We ran PBEsol on cadmium carbodiimide [No. 166] ((11-20) in-plane biaxial strain of +1.5%) and found that its lowest zone-center optical phonon frequency (negative if imaginary) is 168.0 cm-1, its lattice thermal conductivity at 300 K, averaged over x, y and z is 5.452 W m-1 K-1, its lattice contribution to the thermal conductivity normal to the c axis at 300 K is 4.282 W m-1 K-1, its lattice thermal conductivity κL along c at 300 K is 7.790 W m-1 K-1 and its average lattice thermal conductivity of the isotopically pure crystal at 300 K is 5.485 W m-1 K-1.
When ordered AuBr1.5Cl0.5 [No. 6] (at p = 4 GPa) is calculated with rVV10, the lowest zone-center optical phonon frequency (negative if imaginary) is 41.59 cm-1.
When RhNiAl2 intermetallic [No. 65] is calculated with HSE03 (remark: doubtful: it relaxed to a cell whose proportions differ from the given one's by over 8%), the lowest zone-center optical phonon frequency (negative if imaginary) is 120.3 cm-1.
When chalcopyrite zinc germanium diarsenide (uniaxial [100] strain of -1%) is calculated with PBEsol, the lowest zone-center optical phonon frequency (negative if imaginary) is 65.96 cm-1.
When purple plague (gold dialuminide) [No. 225] ((001) in-plane biaxial strain of +2.4%) is calculated with PBEsol, the lowest zone-center optical phonon frequency (negative if imaginary) is 214.1 cm-1.
We ran PET-OMat-S (machine-learned potential) on YGaAl2N4 (yttrium gallium aluminum nitride) [No. 25] and found that its lowest zone-center optical phonon frequency (negative if imaginary) is 138.0 cm-1.
We ran PET-OMat-S (machine-learned potential) on V3N (vanadium nitride) [No. 182] (at the lattice parameters of W3N) and found that its lowest zone-center optical phonon frequency (negative if imaginary) is 51.93 cm-1.
We ran rVV10 on V2Sn intermetallic [No. 139] and found that its lowest zone-center optical phonon frequency (negative if imaginary) is 169.8 cm-1.
When TiSn2Se6 (titanium tin selenide) [No. 12] (ε = -3.6% along [010], all other strain components zero) is calculated with r²SCAN+D3(BJ), the lowest zone-center optical phonon frequency (negative if imaginary) is -90.76 cm-1.
When C15 TaV2 [No. 227] is calculated with PET-OMat-S (machine-learned potential), the lowest zone-center optical phonon frequency (negative if imaginary) is 148.2 cm-1.
We ran SevenNet-l3i5+D3(BJ) (machine-learned potential) on As1 Ga2 N1 [No. 115] (at the lattice parameters of Ga2NP) and found that its lowest zone-center optical phonon frequency (negative if imaginary) is 58.37 cm-1.
We ran PBEsol+U on Ba2 Hf1 O1 S3 [No. 71] and found that its lowest zone-center optical phonon frequency (negative if imaginary) is -45.67 cm-1, its mean electronic dielectric constant ε∞ is 6.196 and its mean long-wavelength refractive index is 2.489.
We ran PBEsol on CsSrH2F [P4/mmm] (+2% biaxial strain in the (001) plane) and found that its lowest zone-center optical phonon frequency (negative if imaginary) is 12.87 cm-1, its mean electronic dielectric constant ε∞ is 2.992, its mean long-wavelength refractive index is 1.730 and its birefringence (ne − no) is -0.023.
We ran EAM (force field) on Co2TiCu2 intermetallic [No. 166] and found that its lowest zone-center optical phonon frequency (negative if imaginary) is 60.62 cm-1.
We ran r2SCAN on MgZn8 intermetallic [No. 139] and found that its lowest zone-center optical phonon frequency (negative if imaginary) is 65.13 cm-1.
We ran HSE06 on gallium orthovanadate [No. 63] and found that its lowest zone-center optical phonon frequency (negative if imaginary) is 157.5 cm-1.
When SrZn2GaSi (strontium zinc gallium silicide) [No. 107] (uniaxial [100] strain of +2.4%) is calculated with r2SCAN, the lowest zone-center optical phonon frequency (negative if imaginary) is 73.64 cm-1.
We ran PBEsol on Ge2 Nb1 Si2 W1 [No. 12] and found that its lowest zone-center optical phonon frequency (negative if imaginary) is 156.5 cm-1, its EPC constant λ is 0.230 and its electron mean free path at 300 K is 11.66 nm.
When As2 Ba1 Ge1 O8 [No. 12] ((001) in-plane biaxial strain of +0.5%) is calculated with HSE06, the lowest zone-center optical phonon frequency (negative if imaginary) is 52.57 cm-1.
When Cu3TaS2Te2 [Cmm2] (+3% uniaxial strain along [010], other dimensions held) is calculated with r2SCAN, the lowest zone-center optical phonon frequency (negative if imaginary) is 69.30 cm-1, the mean electronic dielectric constant ε∞ is 6.998 and the mean long-wavelength refractive index is 2.646.
We ran PET-OMAD-S (machine-learned potential) on As1 B1 In1 P1 [No. 25] and found that its lowest zone-center optical phonon frequency (negative if imaginary) is 13.40 cm-1.
We ran GFN1-xTB (tight binding) on wurtzite InP [P63mc] (-2.4% uniaxial strain along [11-20]) and found that its lowest zone-center optical phonon frequency (negative if imaginary) is 44.77 cm-1.
We ran r²SCAN+rVV10 on PbBr3 (lead bromide) [No. 12] (applied [100]–[010] shear of +1.12%) and found that its lowest zone-center optical phonon frequency (negative if imaginary) is 27.60 cm-1.
We ran r2SCAN on monoclinic disilver carbonate and found that its lowest zone-center optical phonon frequency (negative if imaginary) is 16.59 cm-1.